Q: What does r²SCAN+rVV10 give for PbSb2O6-type NiSb2O6 (remark: other calculations of this phase find no net moment)?
A: The net magnetic moment per formula unit is 2.00 μB.

Task: estimate the HSE06 result for alpha-cristobalite GeO2.
Answer: net magnetic moment per formula unit 0.00 μB

Q: What does r²SCAN+rVV10 give for ScWP2 (P21/c, No. 14)?
A: The net magnetic moment per formula unit is 0.00 μB.

Task: estimate the PBEsol result for FeCo3Ni (P21/m, No. 11) (remark: another spin order may be lower).
Answer: net magnetic moment per formula unit 8.00 μB

Task: estimate the r2SCAN result for BaTi2SnO6 (P4mm, No. 99).
Answer: net magnetic moment per formula unit 0.00 μB

Task: estimate the r2SCAN result for Fe5Zn4 (I4/mmm, No. 139).
Answer: net magnetic moment per formula unit 12.99 μB

Task: estimate the r²SCAN+rVV10 result for CaIn2Bi (P4/mmm, No. 123).
Answer: net magnetic moment per formula unit 0.00 μB

Q: What does r2SCAN give for Th2Si(P2O7)3 (P21/m, No. 11)?
A: The net magnetic moment per formula unit is 0.00 μB.

Task: estimate the r2SCAN result for Na3CoB3O7 (P-1) (remark: another spin order may be lower).
Answer: net magnetic moment per formula unit 3.00 μB

Task: estimate the HSE06 result for NdTlSe2 (R-3m, No. 166) (remark: not the ground state).
Answer: net magnetic moment per formula unit 3.0 μB

Task: estimate the r2SCAN result for Sc2SiS (I41/amd, No. 141).
Answer: net magnetic moment per formula unit 0.00 μB

Q: What does r2SCAN give for Fe3Ge (Cmcm) (remark: another spin order may be lower)?
A: The net magnetic moment per formula unit is 7.24 μB.